Q: What does DFT-r2SCAN give for Ag5 Al6 Zn1 (space group #12)?
A: The width of hyperbolic range is 0.00 eV and the mean interband ε2 from 800 to 2500 nm is 42.

Q: What does r2SCAN+rVV10 give for BaPdBi3 (space group Pmn21)?
A: The width of hyperbolic range is 0.00 eV and the mean interband ε2 from 800 to 2500 nm is 32.